First-principles data

Formula & Symmetry & Case & Functional & Electron mobility μ_e (full matrix elements) [cm²/(V s)] \\
\hline
chalcopyrite AGS & I-42d & - & full matrix elements in PBEsol, on HSE06's bands & 480 \\
wurtzite beryllium telluride & P6_3mc & carriers: electrons & full matrix elements in PBEsol, on HSE06's bands & 210 \\